crystal, theory, remark, result
Hf₀.₇₇Si₀.₁₅Zr₀.₀₈O₁.₄₁N₀.₄ glass, r2SCAN+rVV10, a learned potential made the glass, mean Born charge (Hf) 4.84 e; mean Born charge (N) -3.00 e; mean Born charge (O) -2.45 e; mean Born charge (Si) 3.53 e; mean Born charge (Zr) 4.86 e
"Ta₂O₅–Al₂O₃–TiO₂ glass (46.2 mol% Ta₂O₅, 24.8 mol% Al₂O₃, 29.1 mol% TiO₂)", r2SCAN+rVV10, a learned potential made the glass, mean Born charge (Al) 3.28 e; mean Born charge (O) -2.30 e; mean Born charge (Ta) 5.79 e; mean Born charge (Ti) 4.69 e
Ta₂O₅-Nb₂O₅ glass (molar ratio 86:14), r2SCAN+rVV10, a learned potential made the glass, mean Born charge (Nb) 6.00 e; mean Born charge (O) -2.56 e; mean Born charge (Ta) 6.46 e
"La₂O₃–HfO₂ glass (36.1 mol% La₂O₃, 63.9 mol% HfO₂)", r2SCAN+rVV10, a learned potential made the glass, mean Born charge (Hf) 4.75 e; mean Born charge (La) 4.16 e; mean Born charge (O) -2.56 e
"La₂O₃–HfO₂ glass (60 mol% La₂O₃, 40 mol% HfO₂)", r2SCAN+rVV10, a learned potential made the glass, mean Born charge (Hf) 4.75 e; mean Born charge (La) 4.12 e; mean Born charge (O) -2.63 e
B₂₉H₃₀N₂₁Si₂₀ glass (1.978 g/cc), r2SCAN+rVV10, a learned potential made the glass, mean Born charge (B) 0.88 e; mean Born charge (H) -0.32 e; mean Born charge (N) -2.37 e; mean Born charge (Si) 1.69 e
Ge₄₄Se₃₃Si₂₃ glass, r2SCAN+rVV10, a learned potential made the glass, mean Born charge (Ge) 0.68 e; mean Born charge (Se) -1.81 e; mean Born charge (Si) 1.29 e
Si₀.₅₈Al₀.₄₂O₁.₃₅N₀.₃ glass, r2SCAN+rVV10, a learned potential made the glass, mean Born charge (Al) 2.76 e; mean Born charge (N) -2.07 e; mean Born charge (O) -1.77 e; mean Born charge (Si) 3.18 e
Si₀.₉₃Mg₀.₀₇O₀.₉₆N₀.₆₄ glass, r2SCAN+rVV10, a learned potential made the glass, mean Born charge (Mg) 2.07 e; mean Born charge (N) -2.10 e; mean Born charge (O) -1.78 e; mean Born charge (Si) 3.15 e
SiO₂-ZrO₂-TiO₂ glass (molar ratio 55:25:20), r2SCAN+rVV10, a learned potential made the glass, mean Born charge (O) -2.01 e; mean Born charge (Si) 3.57 e; mean Born charge (Ti) 4.34 e; mean Born charge (Zr) 4.74 e
amorphous Nb68La32 oxide, r2SCAN+rVV10, a learned potential made the glass, mean Born charge (La) 4.57 e; mean Born charge (Nb) 5.58 e; mean Born charge (O) -2.41 e
amorphous Al54Hf32Zr14 oxide, r2SCAN+rVV10, a learned potential made the glass, mean Born charge (Al) 2.93 e; mean Born charge (Hf) 4.79 e; mean Born charge (O) -2.20 e; mean Born charge (Zr) 4.88 e
"HfO₂–Ta₂O₅–TeO₂ glass (45.2 mol% HfO₂, 13 mol% Ta₂O₅, 41.8 mol% TeO₂)", r2SCAN+rVV10, a learned potential made the glass, mean Born charge (Hf) 5.16 e; mean Born charge (O) -2.35 e; mean Born charge (Ta) 5.98 e; mean Born charge (Te) 4.21 e
Si₀.₅₇Sr₀.₃₅Al₀.₀₈O₀.₈₇N₀.₄₉ glass, r2SCAN+rVV10, a learned potential made the glass, mean Born charge (Al) 2.58 e; mean Born charge (N) -2.22 e; mean Born charge (O) -1.92 e; mean Born charge (Si) 2.99 e; mean Born charge (Sr) 2.46 e
Hf₀.₅₆Zr₀.₃₂Al₀.₁₂O₁.₆₄N₀.₂ glass, r2SCAN+rVV10, a learned potential made the glass, mean Born charge (Al) 3.02 e; mean Born charge (Hf) 4.95 e; mean Born charge (N) -3.07 e; mean Born charge (O) -2.51 e; mean Born charge (Zr) 5.02 e
amorphous Hf48Sc23Al19La10 oxide, r2SCAN+rVV10, a learned potential made the glass, mean Born charge (Al) 2.97 e; mean Born charge (Hf) 4.79 e; mean Born charge (La) 4.22 e; mean Born charge (O) -2.39 e; mean Born charge (Sc) 3.74 e